First-principles data

## (Nb₂O₅)₀.₅₃(La₂O₃)₀.₄₇ glass
r2SCAN+rVV10 results
remark: a learned potential made the glass
electronic contribution to the dielectric constant: 4.36
static dielectric constant: 22.8

## B₆₀N₃₀C₁₀ glass (2.279 g/cm3)
r2SCAN+rVV10 results
remark: a learned potential made the glass
electronic contribution to the dielectric constant: 6.97
static dielectric constant: 10.0